DFT results

Task: estimate the r2SCAN+rVV10 result for Ag2CdSiSeS3 (Cm).
Answer: theoretical density 4.87 g/cm^3, formation energy with respect to competing phases 27 meV atom⁻¹ and cohesive energy E_c 3.56 eV atom⁻¹

Task: estimate the DFT-r2SCAN result for Ni12InSb3 (P4/mmm).
Answer: nickel 3d occupation number per atom 8.9, DOS-weighted average of E − E_F over occupied Ni 3d states -1.97 eV, indium 5s occupation number per atom 1.3, DOS-weighted average of E − E_F over occupied In 5s states -6.81 eV, indium 5p occupation number per atom 2.5 and DOS-weighted average of E − E_F over occupied In 5p states -4.14 eV

Q: What does DFT-r2SCAN give for the manganese scandium zirconium sulfide MnSc₂ZrS₆ (No. 146) (temp. 600 K)?
A: The κ_L is 1.5 W/(m·K), the isotopically pure lattice thermal conductivity is 1.5 W/(m·K), the lattice thermal conductivity κ_L for 100 nm grains is 1.3 W/(m·K), the lattice thermal diffusivity α_L is 0.80 mm²/s, the constant-volume heat capacity is 1.93 MJ/(m³ K) and the heat-capacity-weighted mean anharmonic linewidth relative to frequency (%) is 6.3.

Task: estimate the DFT-r2SCAN result for BeRuFe₃V₂Si(101) surface (No. 25) (NSP calculation).
Answer: surface energy 3.60 J/m²

Task: estimate the DFT-r2SCAN result for Ca9Al4 (I4/m).
Answer: C11 40.7 GPa, C12 24.3 GPa, C13 17.8 GPa, C33 60.4 GPa, C44 22.8 GPa and C66 8.5 GPa

Task: estimate the DFT-r2SCAN result for agmantinite (SnMnAg₂S₄).
Answer: C44 12.2 GPa, C55 11.8 GPa and C66 11.4 GPa

Q: What does DFT-r2SCAN give for the barium palladium chromium oxide Ba₂PdCrO₆ (No. 164)?
A: The magnetization is 0.16 T.

Task: estimate the DFT-r2SCAN result for the Y-Pd-Au compound YPd₄Au (No. 216).
Answer: mean atoms-in-molecules (AIM) basin volume for Y 14.3 Å3, mean atoms-in-molecules (AIM) basin volume for Pd 16.9 Å3 and mean atoms-in-molecules (AIM) basin volume for Au 22.1 Å3

Q: What does rVV10 give for the aluminum selenide Al₂Se₅ (No. 12) (uniaxial strain ε = -3% along [010])?
A: The calculated minimum direct energy gap is 1.565 eV.

Task: estimate the DFT-r2SCAN result for ThMgSbN (P4/nmm).
Answer: formation energy -1.32 eV atom⁻¹

Task: estimate the DFT-r2SCAN result for SrLaPd2Ge4 (Amm2).
Answer: avg. Bader charge (Sr) 1.40 e, avg. Bader charge (La) 1.57 e, avg. Bader charge (Pd) -0.82 e and avg. Bader charge (Ge) -0.33 e

Q: What does r2SCAN with HSE06 band edges give for P replacing S (P_S) in tetragonal chalcocite (Cu₂S) (under the most favorable growth conditions for the defect)?
A: The defect formation energy ΔH_D,q (q = -1, E_F = E_V) is 1.50 eV.

Task: estimate the DFT-r2SCAN result for the barium lanthanum tin oxide Ba₄LaSn₃O₁₂ (No. 229).
Answer: tin 5s occupation number per atom 0.6, DOS-weighted average of E − E_F over occupied Sn 5s states -5.88 eV, tin 5p occupation number per atom 0.9, DOS-weighted average of E − E_F over occupied Sn 5p states -3.27 eV, oxygen 2p occupation number per atom 5.1 and DOS-weighted average of E − E_F over occupied O 2p states -1.49 eV

Task: estimate the DFT-PBEsol result for BiNbO4 (C2/c) (-1% biaxial strain in the (001) plane).
Answer: lowest zone-center optical phonon frequency (negative if imaginary) 80.81 cm-1

Task: estimate the DFT-r2SCAN result for the Li-Pd-Ga compound LiPdGa (No. 164).
Answer: formation energy -0.62 eV atom⁻¹

Q: What does DFT-HSE06 give for Ca3MgSe4 (Cmmm)?
A: The calculated energy band gap is 3.15 eV.

Q: What does DFT-r2SCAN give for the (221) surface plane of Hf-Sn compound Hf₃Sn (No. 63)?
A: The vacuum work function is 4.09 eV.

Task: estimate the DFT-r2SCAN result for the Pd-Pt-Zn compound PdPt₃Zn (No. 11).
Answer: magnitude of the Zn quadrupole coupling constant 7.76 MHz and highest Zn NQR frequency 2.29 MHz

Task: estimate the DFT-HSE06 result for holes in rubidium praseodymium sulfide RbPrS₂ (No. 166).
Answer: S (900 K, doping 1e+18 cm⁻³) 766 uV/K, S (900 K, doping 1e+19 cm⁻³) 568 uV/K, S (900 K, doping 1e+20 cm⁻³) 372 uV/K and S (900 K, doping 1e+21 cm⁻³) 200 uV/K

Task: estimate the DFT-HSE06 result for the calcium nickel rhodium oxide CaNiRhO₄ (No. 15).
Answer: largest absolute integrated magnetization in any Ni atomic sphere 1.67 μB and largest absolute integrated magnetization in any Rh atomic sphere 0.56 μB

Q: What does DFT-r2SCAN give for D019 Fe3Ge (P63/mmc) (at 300 K)?
A: The cubic anharmonic force as a percentage of the harmonic force at classical thermal displacements is 18, the four-phonon share of heat-carrying phonon scattering in per cent is 8 and the off-diagonal contribution to lattice thermal conductivity in percent is 8.

Task: estimate the HSE12s result for the yttrium ruthenium iridium silicide Y₂RuIr₃Si₄ (No. 115).
Answer: electronic density of states near the Fermi level (within about 0.4 eV) 0.384 states/eV per atom

Q: What does r2SCAN+U give for CaFeTeO6 (P312) (remark: Force constants that were fitted to randomly displaced supercells do give a clearly imaginary mode, which these waves may have missed)?
A: The lattice vibrational free energy at 50 K is 71 meV atom⁻¹, the lattice vibrational free energy at 100 K is 69 meV atom⁻¹, the lattice vibrational free energy at 200 K is 61 meV atom⁻¹, the lattice vibrational free energy at 298 K is 46 meV atom⁻¹, the lattice vibrational free energy at 600 K is -35 meV atom⁻¹ and the lattice vibrational free energy at 1000 K is -197 meV atom⁻¹.

Q: What does DFT-r2SCAN give for L10 TiGa (P4/mmm)?
A: The TCR at 300 K is 0.38 % per K, the electrical resistivity at 77 K is 1.8 μΩ cm, the electrical resistivity ρ at 300 K of a 8 nm wire oriented along the most favourable of the three axes is 18 μΩ cm, the current-weighted MFP at 300 K is 7.3 nm, the Drude relaxation time at 300 K is 13 fs and the κ_el at 300 K from the Wiedemann–Franz relation is 49 W/(m·K).